Compound; Space group; Theory; Result
1T-titanium ditelluride; P-3m1; LDA; conventional cell volume (3 atoms) 76.17 Å³
zirconium monochloride (ZrCl); R-3m; optB88-vdW; "conventional cell volume (hexagonal axes) 270.2 Å³; number of atoms in the cell 12; volume per atom 22.51 Å³"
Ge2 S3 Sb1 Sc1 Se2; Cm; optPBE-vdW; "conventional cell volume 445.0 Å³; number of formula units Z 2"
Ag1 La2 Li1 O2 Se2; P-4m2; HSE06; "conventional cell volume 156.0 Å³; number of atoms in the cell 8"
SnZnSi2O6; C2/c; r²SCAN; "conventional cell volume 531.8 Å³; number of atoms in the cell 40"
Al4 Ga1 In1 Pd4; C2/m; r2SCAN+SOC; "conventional cell volume 334.2 Å³; number of formula units Z 2; volume per atom 16.71 Å³"
1T-Lu2CCl2; -; rVV10; "conventional cell volume 102.6 Å³; number of formula units Z 1"
Br2 F6 Ru1; P-1; r2SCAN+rVV10; "conventional cell volume 295.7 Å³; number of formula units Z 2; volume per atom 16.43 Å³"